Q: What does r²SCAN give for AgNaSe (P4/nmm, No. 129)?
A: The energy separation between the two highest valence bands is 0.00 eV.

Q: What does r²SCAN+rVV10 give for ZrGe2(010) [Cmcm]/CrSi2(10-10) [P6_222]?
A: The shortest nearest-neighbor distance across the interface is 2.41 Å.

Q: What does DFT-LDA give for ordered HgSe0.5Te0.5 (1 0 0) (Pmn2_1, No. 31) (4.5 Å slab)?
A: The surface electron affinity (EA) is 4.26 eV.

Task: estimate the GGA-PBEsol result for CsF4O2OsRb (Cm, No. 8) (under biaxial strain of +1.5% in the (001) plane).
Answer: lowest optical phonon frequency at Γ (imaginary shown as negative) 45.18 1/cm

Q: What does r²SCAN give for CSi2 (P4_2/ncm, No. 138)?
A: The shear modulus G is 105 GPa and the Young's modulus E is 256 GPa.

Task: estimate the HSE result for H6NiPb (R-3m, No. 166) (under biaxial strain of -1.2% in the (10-10) plane).
Answer: c-axis length 11.68 Å, crystal density 6.286 g/cc, average distance from each atom to its closest neighbor 1.620 Å, shortest Ni–neighbor distance in the first coordination shell 1.487 Å, maximum distance from Ni to its first-shell neighbors 1.487 Å and εzz (z normal to the (10-10) plane) 0.817 %

Task: estimate the r²SCAN result for CoMnO10Si2Sr2 (P2_1, No. 4).
Answer: surface oxygen vacancy formation energy 1.11 eV

Task: estimate the r²SCAN and PBEsol+U result for Ba2Cu2CoO2S2 (I4/mmm).
Answer: low-frequency dielectric constant 17.6

Q: What does HSE give for the (Mg(Al) + N(O)) complex in corundum (Al2O3)?
A: The E(3+/2+) - E_VBM is 1.01 eV, the E_CBM - E(3+/2+) is 7.10 eV, the E(2+/+) - E_VBM is 1.51 eV, the E_CBM - E(2+/+) is 6.59 eV, the E(+/0) - E_VBM is 1.61 eV and the E_CBM - E(+/0) is 6.49 eV.

Q: What does r²SCAN give for Sc3TiC2S2 (P3m1)?
A: The bare intraband plasma frequency ħω_p is 2.83 eV, the lowest of the three principal unscreened plasma energies is 0.79 eV, the first (lowest) plasmon energy is 0.94 eV, the threshold photon energy ħω_ib for interband absorption is 0.44 eV, the transparency window width above the plasmon energy is 0.07 eV and the αs (opaque sample) is 62 %.

Q: What does GGA-PBEsol give for Ti2VMo2 (R-3m)?
A: The C33 is 278.6 GPa, the C44 is 64.52 GPa, the νH is 0.367, the polycrystalline longitudinal sound velocity is 5.829 km/s, the transverse acoustic velocity vT in polycrystalline form is 2.668 km/s and the θD^el is 363.2 K.

Task: estimate the r²SCAN result for β-Ga2O3(100) contacted by NiAs.
Answer: interfacial energy γ 1.46 J/m2

Q: What does r²SCAN+SOC give for F6MgPb (11-20) (R-3, No. 148) (5.3 Å slab)?
A: The surface electron affinity (EA) is 6.49 eV.

Q: What does GGA-PBEsol give for the point defect Ag(Sr) (6-fold site) in O5SiSr3 (P4/ncc, No. 130) (sublattice concentration 1/12)?
A: The substitution energy is 6.37 eV.

Task: estimate the G0W0 from r²SCAN result for Ag3GaZn2 (P-3m1, No. 164).
Answer: inelastic lifetime τ of 2 eV electrons in the G0W0 approximation 18.6 fs, hot-electron inelastic mean free path at 2 eV calculated with G0W0 19.9 nm, hot-electron inelastic mean free path at 5 eV calculated with G0W0 4.3 nm, τh at 2 eV (G₀W₀) 13.9 fs and hot-hole inelastic mean free path λh at 2 eV from one-shot GW 14.8 nm

Task: estimate the r²SCAN+U result for double perovskite MnNiO6Tb2.
Answer: shear modulus G 92 GPa and Young's modulus E 239 GPa